Simulation summary

| Formula | Symmetry | Method | Result |
|---|---|---|---|
| rhombohedral InAsO3 | R-3 | HSE06+D3 | volume of the conventional unit cell (hexagonal axes, Z = 6) 437.1 Å³ |
| orthorhombic CaAu2Si2 | Fmmm | PBEsol | volume of the conventional unit cell 373.5 Å³; number of formula units Z 4 |
| TaW2N3 | P63mc | PBEsol | volume of the conventional unit cell 143.6 Å³; number of formula units Z 2 |
| TlGa3AlP5 | R3m | GFN1-xTB (tight binding) | volume of the conventional unit cell (hexagonal axes) 715.9 Å³; number of formula units Z 3; volume per atom 23.86 Å³ |
| AgAuGaAlTe4 | I-4 | HSE06 | volume of the conventional unit cell (Z = 2) 486.4 Å³ |
| rhombohedral CaAgZn2 | R3m | r2SCAN | volume of the conventional unit cell (hexagonal axes, 12 atoms) 254.7 Å³ |
| monoclinic SbSeCl | C2/m | HSE06+D3 | volume of the conventional unit cell (12 atoms) 338.6 Å³ |
| Ir3Ge7-type Mo3Sb7 | - | r2SCAN | volume of the conventional unit cell 890.4 Å³; number of formula units Z 4; volume per atom 22.26 Å³ |
| LaPt12 | I4/mmm | r2SCAN | volume of the conventional unit cell (Z = 2) 441.2 Å³ |
| B19 AuCd | - | PET-OMAD-S (machine-learned potential) | volume of the conventional unit cell 72.63 Å³; number of formula units Z 2; volume per atom 18.16 Å³ |
| ilmenite-type MnSnO3 | R-3 | r2SCAN | volume of the conventional unit cell (hexagonal axes) 362.0 Å³; number of atoms in the cell 30 |
| tetragonal BaMg2PtAu | I4mm | r2SCAN | volume of the conventional unit cell 239.0 Å³; number of atoms in the cell 10 |